Computed values

trigonal NbTeSe in #156 | r²SCAN | spectral bandwidth of optical hyperbolicity 0.00 eV | C* value in CIELAB colour space 4 | color coordinate L* 67 | CIE a* -1 | b* -4 | plasma energy (minimum over polarisation directions) 0.39 eV
galena (PbS) in Fm-3m, S 2p core level, reference: 2H-TaS2, in space group 194 | r²SCAN | EB measured from E_VBM 160.84 eV | BE shift 0.03 eV | ΔBE (initial-state contribution) 0.06 eV | final-state contribution to the CLS -0.03 eV
monoclinic ordered SnSe0.75S0.25(100) surface in #6, outermost layer Sn, subsurface Se, from the bulk band edges | HSE | surface ionization potential 4.57 eV
trigonal cesium lanthanum cerium sulfide (Cs2LaCeS4) in #164 | r2SCAN+rVV10 | ΔE_hull 1 meV/atom | E_coh per atom 4.97 eV per atom | calculated density 4.39 g/cc
hexagonal sodium barium phosphide (NaBaP) in #189 | HSE06 + SOC | S (undoped, τ ∝ 1/DOS, 900 K) -542 uV/K
cubic barium scandium iridium oxide (Ba2ScIrO6) in #225 | r²SCAN (remark: may be too low, without LO-TO splitting) | highest phonon frequency ω_max 762 cm⁻¹
orthorhombic tungsten titanium carbide (WTiC2) in #25, neutral vacant tungsten site (VW), 32-atom supercell | GGA-PBEsol | density of states N(E) averaged over approximately EF ± 0.4 eV 0.641 states/eV per atom
tetragonal magnesium copper arsenide (MgCuAs) in #129 | r²SCAN (remark: the crystal is unstable) | negative of the reaction energy (−ΔEr) with solid S 2.16 eV per S atom
monoclinic BeGeAsP in #9, temperature: 300, mass of: As, mass: 31.0 | Boltzmann equation in r2SCAN, with As's mass set to 31 | orientation-averaged phonon thermal conductivity at 300 K from the Boltzmann transport equation using r²SCAN and a modified mass for one element 51.10 W/m·K | r2SCAN Boltzmann-transport lattice thermal conductivity κl along the best-conducting direction at 300 K after mass substitution on one element 52.13 W/m·K | r2SCAN BTE phonon thermal conductivity κph in the direction of poorest heat conduction at 300 K, with one element assigned a different mass 49.65 W/m·K | ratio of κph along the most conductive direction to that along the least conductive at 300 K with one element assigned a different mass (Boltzmann transport, r²SCAN meta-GGA) 1.05 | orientationally averaged lattice thermal conductivity κl at 300 K with monoisotopic elements and mass substitution on one species (Peierls–Boltzmann equation, r2SCAN) 61.44 W/m·K | mean relative phonon linewidth at 300 K (BTE, r2SCAN, one element's mass changed) 0.23 %
monoclinic magnesium aluminum antimonide (Mg16Al12Sb) in #8 | r²SCAN | N(EF) 0.35 per eV per atom
monoclinic intermetallic Mg8NiPt2 in #12 | r²SCAN | principal component of the electric field gradient at the nickel site -1.48 ×10²¹ V/m² | η of the EFG at Ni 0.22 | size of the Ni NMR quadrupolar coupling CQ 5.79 MHz | highest Ni NQR frequency 2.92 MHz
chalcopyrite MgSnP2, calculated at 600 K | r²SCAN | a-axis phonon thermal conductivity κph 8.3 W/m·K | lattice thermal conductivity κl in the b direction 8.3 W/m·K | κph ∥ c 9.7 W/m·K
amorphous Zr82Sc18 oxide | r2SCAN+rVV10 (remark: a learned potential made the glass) | electronic dielectric constant 4.73 | static dielectric constant 24.4
amorphous Hf91La9 oxide | r2SCAN+rVV10 (remark: a learned potential made the glass) | mass density (ρ) 9.17 g/cc
rhombohedral KAl(CO3)2 in #148, calculated at 600 K | r²SCAN | lattice thermal conductivity along the a axis within a single 100 nm grain 3.2 W/m·K | intragranular κ_lat along the b axis (grain size 100 nm) 3.2 W/m·K | grain-interior phonon thermal conductivity parallel to c at 100 nm grain size 0.79 W/m·K
K3NbSe4 in Pnma | r2SCAN+rVV10 shifted to the HSE06 gap | n (E ∥ a, λ = 589 nm) 2.42 | refractive index for 589 nm light polarised parallel to the b-axis 2.47 | refractive index nc at 589 nm 2.40
trigonal rubidium lead bismuth antimonide (Rb2Pb2BiSb) in #156 | r2SCAN+rVV10 | size of the Sb NMR quadrupolar coupling CQ 209 MHz | highest Sb NQR frequency 62.6 MHz
monoclinic K3BSe3 in #15 | r2SCAN+rVV10 | hole effective mass along [010] 1.6 m_0 | hole effective mass along [100] 1.9 m_0 | out-of-plane hole effective mass (⊥ ab) 8.7 m_0
orthorhombic IrPTe in #31 | PET-OMat-S+D3(BJ) (machine-learned potential) | frequency of the lowest Γ-point optical mode (negative values denote imaginary frequencies) 102.8 cm⁻¹ | average lattice thermal conductivity at 300 K 42.38 W/m·K | mean κ_lat of the monoisotopic crystal at T = 300 K 44.95 W/m·K
Zr6Co5Ni in Immm | r²SCAN | plasma frequency 3.79 eV | square root of the mean-square Fermi velocity 3.85 ×10⁵ m/s | ρ0 × λ 14.4 ×10⁻¹⁶ Ω m² | min. plasma freq. 3.49 eV | ħω_p (max) 4.02 eV | figure of merit ρλ along the optimal transport axis 12.6 ×10⁻¹⁶ Ω m²
Ba2SrAlO in P4/mmm | r2SCAN+rVV10 | volume per atom 30.7 Å^3/atom
Mg2CdZn2O5 in Imm2 | r²SCAN | cell parameter a 3.289 Å | unit-cell parameter b 3.293 Å | c lattice constant 23.27 Å | calculated density 4.900 g/cc | average nearest-neighbour interatomic distance 1.995 Å
rhombohedral gallium carbide (Ga4C3) in #166 | r²SCAN | shear modulus of elasticity 107 GPa | elastic modulus (E) 258 GPa
Ga7AlP8 in F-43m, O on P's site, site 16e at 0.38 0.38 0.38 | HSE | trap level Et − Ev (+/0) 1.25 eV | trap depth Ec − Et (+/0) 1.02 eV | trap level Et − Ev (0/-) 1.53 eV | trap depth Ec − Et (0/-) 0.74 eV